r2SCAN+U predicts that Ag2MnF8 (P-3m1) has an energy above the hull (EAH) of 76 meV per atom and a mass per unit volume of 4.75 g/cc.

r2SCAN+U predicts that LaScNpO6 (P-31c) has an energy above the hull (EAH) of 17 meV per atom and a mass per unit volume of 6.36 g/cc.

r²SCAN gives RuP3O9 (P-1) an energy above the hull (EAH) of 0.0 meV per atom, a cohesive energy E_c of 5.24 eV per atom and a mass per unit volume of 3.07 g/cc.

r2SCAN+rVV10 predicts that CmHI2 (R3m) has an energy above the hull (EAH) of 0.0 meV per atom, a cohesive energy E_c of 3.67 eV per atom, a mass per unit volume of 7.57 g/cc, a M_tot of 0.00 μB per formula unit and a formation energy with SOC of -1.301 eV per atom.

r2SCAN+rVV10 predicts that RbAsS3 (P21) has an energy above the hull (EAH) of 0.0 meV per atom, a cohesive energy E_c of 3.27 eV per atom and a mass per unit volume of 3.11 g/cc.

r2SCAN+rVV10 predicts that C14H15BrO (P21) has an energy above the hull (EAH) of 161 meV per atom, a cohesive energy E_c of 4.85 eV per atom and a mass per unit volume of 1.60 g/cc.

r2SCAN+rVV10 predicts that K2CaPbBr6 (P21/c) has an energy above the hull (EAH) of 17 meV per atom, a cohesive energy E_c of 3.41 eV per atom, a mass per unit volume of 3.97 g/cc and a formation energy with SOC of -1.775 eV per atom.

r²SCAN gives NaNd(SO4)2 (P-1) (remark: 4f levels left out) an energy above the hull (EAH) of 0.0 meV per atom and a mass per unit volume of 3.89 g/cc. In experiments on it, the density is 3.88 g/cm³ (X-ray density).